ordered Al0.5Ga0.5Sb (space group P-4m2); PET-MAD-S 1.6 (machine-learned potential); unit-cell volume: 117.0 Å³; number of atoms in the cell: 4
C4 Hg1 N4 S4 Zn1 (space group I-4); DFT (r2SCAN); unit-cell volume: 568.7 Å³; number of atoms in the cell: 28; volume per atom: 20.31 Å³
Al2 W1 Zn1 (space group I4/mmm); hybrid DFT (HSE06); unit-cell volume (Z = 2): 117.3 Å³; volume per atom: 14.66 Å³
C3 N1 Zr4 (space group R-3m); DFT (r2SCAN); unit-cell volume (hexagonal axes): 308.4 Å³; number of atoms in the cell: 24; volume per atom: 12.85 Å³
ScIr2Si2 (space group Pbcm); DFT (r2SCAN); unit-cell volume (20 atoms): 298.2 Å³
Au3 Cu1 In1 (space group Pmmn); DFT (PBEsol); unit-cell volume: 179.4 Å³; number of formula units Z: 2
Ca2 Cu4 Ge1 Si1 (space group P-3m1); DFT (r2SCAN); unit-cell volume: 144.6 Å³; number of formula units Z: 1
Al1 Se1 Zr3 (space group Cmcm); optPBE-vdW; unit-cell volume (Z = 4): 436.6 Å³; volume per atom: 21.83 Å³
Ge2 Rh3 Sr1 (space group P6/mmm); DFT (r2SCAN); unit-cell volume (6 atoms): 105.6 Å³; volume per atom: 17.60 Å³
Mn3 Si4 (space group I4/mmm); DFT (r2SCAN); unit-cell volume (14 atoms): 151.9 Å³
Ag5 Ca1 Si1 (space group P4/mmm); DFT (r2SCAN); unit-cell volume (Z = 1): 136.7 Å³
hexagonal antiperovskite Ba3BiN; rev-vdW-DF2; unit-cell volume: 334.3 Å³; number of formula units Z: 2; volume per atom: 33.43 Å³
In1 N3 Si1 Zn1 (space group Cc); PET-MAD-S 1.6 (machine-learned potential); unit-cell volume: 283.9 Å³; number of formula units Z: 4
Ag1 Ga1 Sr2 (space group R3m); PET-OMat-S (machine-learned potential); unit-cell volume (hexagonal axes): 433.6 Å³; number of atoms in the cell: 12
S1 Si1 Te1 (space group I2_12_12_1); DFT (r2SCAN); unit-cell volume (12 atoms): 345.0 Å³; volume per atom: 28.75 Å³
Br1 Cl1 Cr1 (space group P4/nmm); DFT (PBE); unit-cell volume (Z = 2): 137.7 Å³
zinc-blende magnesium sulphide; DFT (r2SCAN); unit-cell volume (8 atoms): 181.5 Å³
Ge6S5Se (space group P-3m1); DFT (PBEsol); unit-cell volume (12 atoms): 232.9 Å³
InZn4As3 (space group P4/mmm); PET-OMAD-S (machine-learned potential); unit-cell volume: 159.1 Å³; number of formula units Z: 1
Ag1 N2 Pd1 (space group R-3m); TM; unit-cell volume (hexagonal axes): 149.5 Å³; number of atoms in the cell: 12
Mo1 Ni2 Pt9 (space group P4/mmm); DFT (r2SCAN); unit-cell volume: 176.2 Å³; number of formula units Z: 1
Cs1 S6 Sn2 Y1 (space group P6_3/mcm); DFT (PBE); unit-cell volume: 655.2 Å³; number of atoms in the cell: 20; volume per atom: 32.76 Å³
AlB3P4 (space group P-6m2); PBE+D3(BJ); unit-cell volume: 140.3 Å³; number of formula units Z: 1; volume per atom: 17.54 Å³
HoGa (space group Cmcm); DFT (r2SCAN); unit-cell volume (Z = 4): 186.1 Å³